Cu3HoPb2Sr2O8 (space group P21/c); r²SCAN+U; Pb 6s electron count per atom (filled states) 1.7; DOS-weighted average of E − E_VBM over occupied Pb 6s states -6.38 eV; Pb 6p electron count per atom (filled states) 1.3; DOS-weighted average of E − E_VBM over occupied Pb 6p states -3.17 eV; Ho 5d electron count per atom (filled states) 1.2; DOS-weighted average of E − E_VBM over occupied Ho 5d states -3.67 eV
Ge5Te4S (space group Imm2), free carriers (electrons); r²SCAN + spin-orbit coupling (remark: The undoped crystal's own electrons and holes change the coefficient by 10 μV/K or more up to 10¹⁹ per cm³ at 600 K and up to 10²⁰ at 900 K, and the second set's often at heavier doping and lower temperature too. Those values, of which some even have their sign reversed, hang on the gap, and on giving electrons and holes the same relaxation time. r2SCAN usually makes a gap too narrow. HSE06 gives these bands a gap of 0.47 eV); maximum PF/τ at 300 K 19 ×10¹⁰ W/(m K² s); maximum PF/τ at 600 K 70 ×10¹⁰ W/(m K² s); maximum PF/τ at 900 K 140 ×10¹⁰ W/(m K² s)
dolomite-type BaSnB2O6; r²SCAN; square root of the c-axis mean-square displacement (MSD) of O at 298 K 0.123 Å; rms thermal displacement of O atoms normal to the c axis at 298 K 0.095 Å
Rh6Sc5Y (space group Cmmm); r²SCAN; CIE L* 73; a* coordinate in CIELAB color space 6; color parameter b* 21; chroma C* 22
NpCuLiS3 (space group Cmcm); r²SCAN; magnitude of the spin contribution to the neptunium magnetic moment in the presence of SOC 2.82 Bohr magnetons
Ti4Ca4O11 (100) surface (space group P1), outermost layer O, subsurface O and Ca2Ti2; r²SCAN; work function Φ 2.8 eV
scheelite-type YVO4 (space group I41/a), interstitial H; r²SCAN with HSE06 band edges; (+1/0) CTL above the VBM 3.11 eV; donor ionization energy (+1/0) 1.29 eV
Fm-3m NaCl(110) on I-42d CuInS2(110); r²SCAN+rVV10; interfacial work of separation 0.692 J m⁻²; shortest interatomic distance across the interface 2.57 Å; interfacial dipole shift -1.18 eV
Ga2Se2Te (space group I41md), +4.5% biaxial strain in the (100) plane; r²SCAN; calculated smallest direct gap 1.696 eV
melt-quenched amorphous Ge0.35As0.33Se0.32; r²SCAN+rVV10 (remark: a learned potential made the glass; this method failed its lab check; its conductivities tend to be low); thermal conductivity (Allen-Feldman, 600 K) 0.198 W m⁻¹ K⁻¹
AuYTe2 (space group Amm2), free carriers (electrons); r²SCAN + spin-orbit coupling (remark: The undoped crystal's own electrons and holes change the coefficient by 10 μV/K or more up to 10²¹ per cm³ at 300 K, up to 10²¹ at 600 K and up to 10²¹ at 900 K, and the second set's often at heavier doping and lower temperature too. Those values hang on the overlap, and on giving electrons and holes the same relaxation time. r2SCAN can close a real gap. HSE06 gives these bands no gap); maximum PF/τ at 300 K 0.085 ×10¹⁰ W/(m K² s); maximum PF/τ at 600 K 0.30 ×10¹⁰ W/(m K² s); maximum PF/τ at 900 K 0.73 ×10¹⁰ W/(m K² s)
IrLaGe (space group I41md); r²SCAN; interband contribution to ε2 at 3 eV 13; interband contribution to ε2 at 5 eV 8.8
Bi3InMgLa (space group P21/m); r²SCAN+rVV10; DOS(EF) 0.26 per eV per atom
ScTiCu4In2 (space group P4/mmm); HSEsol; atomic volume 15 Å³/atom
Ga2Ca6O (space group P21/c); r²SCAN; electron population outside the atomic regions per formula unit 0.53
hexagonal potassium hexafluorochromate(IV); r²SCAN+U; ab-plane hole mass 14 m0
AuBiRb2Cl6 (space group P1); r²SCAN+rVV10; energy above the hull (EAH) 74 meV atom⁻¹; cohesive energy per atom 3.06 eV per atom; calculated density 4.22 g/cm³; E_form (SOC) -1.426 eV per atom
Rb2AgFeBr6 (space group Fm-3m); HSE06; calculated smallest direct gap 1.60 eV
zincite (zinc monoxide); rVV10; formation energy from the elements -1.6 eV per atom [expt.: formation enthalpy = -350.5 kJ/mol (wurtzite, 298.15 K)]
Bi2Au2Ba (space group P4/nmm); r²SCAN+rVV10; unscreened free-carrier plasma energy ħω_p 4.19 eV; lowest of the three principal unscreened plasma energies 2.39 eV; lowest bulk plasmon energy 10.57 eV; LSPR quality factor −ε′/ε″ (λ = 633 nm) 0.02; solar energy absorption of an opaque layer 45 %; T_vis of a 10 nm film 28 %
C16H39NaO6Si3 (space group R3); r²SCAN+rVV10; H 1s electron count per atom (filled states) 0.6; DOS-weighted average of E − E_VBM over occupied H 1s states -5.66 eV; Si 3p electron count per atom (filled states) 1.5; DOS-weighted average of E − E_VBM over occupied Si 3p states -4.58 eV; C 2p electron count per atom (filled states) 3.2; DOS-weighted average of E − E_VBM over occupied C 2p states -5.52 eV
Bi2PdO4 (space group P4/ncc), at 600 K; r²SCAN; lattice thermal conductivity along the a axis 2.4 W m⁻¹ K⁻¹; b-direction phonon thermal conductivity kph 2.4 W m⁻¹ K⁻¹; lattice part of the thermal conductivity along c 2.8 W m⁻¹ K⁻¹
MoZrN (space group P4/nmm), at 8 GPa; HSE06; lowest zone-center optical phonon frequency (negative if imaginary) 144.9 cm⁻¹
Ga4NbTi2 (space group I4/mmm); r²SCAN; Ti 3d electron count per atom (filled states) 3.0; occupied Ti 3d band centre relative to EF -1.64 eV; Nb 4d electron count per atom (filled states) 4.3; occupied Nb 4d band centre relative to EF -1.69 eV; Ga 4s electron count per atom (filled states) 1.0; occupied Ga 4s band centre relative to EF -7.08 eV
Ta2Se (space group C2/m); r²SCAN, from the optical spectrum; ωp,intra 2.75 eV
AgCuFeCrO4 (space group Pmc21); r²SCAN+U; magnetization M 0.0 μB/atom
Y2TeS2 (space group Immm), at 300 K; r²SCAN+rVV10; wavenumber below which modes carry 50% of the heat in a polycrystal with 100 nm grains 76 cm⁻¹; wavenumber below which modes carry 90% of the heat in a polycrystal with 100 nm grains 220 cm⁻¹
SnGa4Au3Ca2 (space group P-4m2); r²SCAN; EFG Vzz (Ca) 1.73 ×10²¹ V/m²; EFG asymmetry parameter η at the Ca site 0.18; Ca NQCC (absolute value) 1.71 MHz; Ca NQR frequency ν_NQR (highest line) 0.365 MHz; EFG Vzz (Sn) -12.7 ×10²¹ V/m²; EFG asymmetry parameter η at the Sn site 0.00
C28H16Cu2FeN12 (space group P-1); r²SCAN+rVV10 shifted to the HSE06 gap; calculated offset of the absorption onset above the band gap 0.04 eV; photon energy at which the direct absorption coefficient reaches 10 μm⁻¹ 3.04 eV; absorption coefficient at 589 nm from direct transitions 0.00 per μm; limiting efficiency of a 0.5-micrometre-thick solar cell based on the direct absorption spectrum 7.4 %
ScPO4 (scandium(III) phosphate) (space group Cmcm); r²SCAN; energy above the hull (EAH) 61 meV atom⁻¹; cohesive energy per atom 6.23 eV per atom; calculated density 3.29 g/cm³ [expt.: ScPO4 (tetragonal, I41/amd): density = 3.7 g/cm³]
güggenite (MgCu2O3); r²SCAN; band gap pressure coefficient 11.7 meV/GPa; calculated dE_g/d ln V -1.18 eV; calculated derivative of the smallest direct gap with respect to ln V 0.54 eV; volume dependence of the magnetic moment, ∂ln m/∂ln V 0.06; B 101 GPa
Sn2Ba4O (space group P21/m); r²SCAN; N(EF) including spin-orbit coupling 0.13 per eV per atom